Simulation summary

formula  symmetry  method  result
Sr3Cu2Ge3  Cmcm, #63  r²SCAN  net magnetic moment per formula unit 0.00 μB
AcCdAsSe  Pmmn  r2SCAN+rVV10  magnetic moment 0.00 μB per formula unit